Simulation summary

Within r2SCAN meta-GGA, Sr2AlNbO6 (I4/m) (remark: doubtful) is found to have a cell volume V of 236.1 Å³ and a number of formula units Z of 2.
Within GGA-PBE, Ge₅SiN₈ (I4̄) is found to have a cell volume V of 315.7 Å³ and a number of formula units Z of 2.